When Pt2Cu3 in P-3m1 is calculated with WC, the near-Fermi-level density of states (DOS, window half-width ≈ 0.2 eV) is 0.932 states/eV per atom. We ran LDA on B2 RuGa (P = 3 GPa) and found that its near-Fermi-level density of states (DOS, window half-width ≈ 0.2 eV) is 0.853 states/eV per atom, its mean Fermi speed is 4.975 10⁵ m/s, its unscreened plasma energy averaged over polarisation directions is 7.752 eV and its direction-averaged ρλ is 5.582 10⁻¹⁶ Ω m². When Hf3BPb in Pm-3m is calculated with LDA (VWN), the near-Fermi-level density of states (DOS, window half-width ≈ 0.2 eV) is 0.559 states/eV per atom. We ran PBEsol on AgZn in Fd-3m and found that its near-Fermi-level density of states (DOS, window half-width ≈ 0.2 eV) is 0.245 states/eV per atom, its mean Fermi speed is 14.16 10⁵ m/s, its second-order elastic constant C11 is 105.8 GPa, its second-order elastic constant C12 is 113.6 GPa and its second-order elastic constant C44 is 49.49 GPa.